At the r2SCAN meta-GGA level, KSbO3-type Ir3La3O11 (remark: the magnetic order is undecided) shows a magnetic moment of 0.5 μB/formula unit.
At the r2SCAN meta-GGA level, Co5Hf [F-43m] shows a net magnetic moment of 7.77 μB/formula unit.